Simulation summary

Compound, Space group, System, Functional, Result
tetragonal TlAu2PO4, I-42m, constrained to the KAu2PO4 lattice, PBEsol, threshold energy for strong absorption (10 per micrometer) 1.859 eV; reflectance at 589 nm 28.33 %; optical constant n at 589 nm 3.005; extinction coefficient at 589 nm 0.855; optical constant n at 193 nm 2.084; extinction coefficient at 193 nm 1.272
orthorhombic Cu3AsS4, -, "migration of the Cu vacancy, ion charge: 1, path: the easiest", HSE06 on a learned potential's paths, activation barrier for hopping 0.77 eV